r²SCAN+rVV10 gives NaHgBr3 [Pnma] a volume of the unit cell of 608.8 Å³ and a number of atoms in the cell of 20.